DFT results

Within AM05, Ag₂TeI₄ (I4/m) is found to have a harmonic mean of the directional hole effective masses of 1.865 m_0, a G_VRH of 4.33 GPa, a Young's modulus (Voigt–Reuss–Hill average) of 8.33 GPa, a single-crystal elastic constant C11 of 10.15 GPa and a single-crystal elastic constant C12 of -6.48 GPa.
MgHg₂STe₂ (P3m1) was studied in DFT (r2SCAN) (remark: doubtful: the gap is so narrow that the bands may be inverted), where its harmonic mean of the directional hole effective masses equals 0.085 m_0.
Within r²SCAN+rVV10, GaBN2 (Aem2) (on the lattice of AlBN2) is found to have a harmonic mean of the directional hole effective masses of 1.101 m_0.
Within DFT (PBEsol), Pb₄HgSe₂Te₃ (R3m) is found to have a harmonic mean of the directional hole effective masses of 0.536 m_0.
cubic barium titanium oxide (Pm3̄m) (at 16 GPa) was studied in DFT (LDA) (remark: doubtful), where its harmonic mean of the directional hole effective masses equals 0.558 m_0.
Within DFT (LDA), AlVO₄ (aluminum orthovanadate) (Fd3̄m) is found to have a harmonic mean of the directional hole effective masses of 1.386 m_0.
ordered Cs₀.₅Rb₀.₅LiHgTe₂ (Cmm2) was studied in rev-vdW-DF2 (remark: doubtful), where its harmonic mean of the directional hole effective masses equals 1.175 m_0.
Ca₂GeTe₂F₂ (P4̄m2) was studied in PBEsol+SOC, where its harmonic mean of the directional hole effective masses equals 0.492 m_0.
Within r²SCAN+D3(BJ)-ATM, Ba3SiSe2S2O (Cm) (remark: doubtful) is found to have a harmonic mean of the directional hole effective masses of 0.756 m_0.
GaB₃NPAs₂ (Cm) was studied in PBEsol+D3(BJ), where its harmonic mean of the directional hole effective masses equals 0.281 m_0.
YbHOSe (P21/m) was studied in DFT (PBEsol) (remark: doubtful), where its harmonic mean of the directional hole effective masses equals 0.727 m_0.
C₂N₂O₆S₂ (C2/c) (at 4.5 GPa) was studied in HISS (remark: doubtful), where its harmonic mean of the directional hole effective masses equals 5.011 m_0.
Within r²SCAN+D3(BJ), C₉H₉ClO₃ (P2₁) (at 0.5 GPa) is found to have a harmonic mean of the directional hole effective masses of 2.423 m_0.
ordered Ga₀.₂Al₀.₈P (I4̄m2) was studied in DFT (r2SCAN), where its harmonic mean of the directional hole effective masses equals 0.339 m_0.
Within BLYP, AlAsO4 (Cmmm) is found to have a harmonic mean of the directional hole effective masses of 1.313 m_0.
SrAlGaPo₄ (I222) was studied in AK13, where its harmonic mean of the directional hole effective masses equals 0.292 m_0.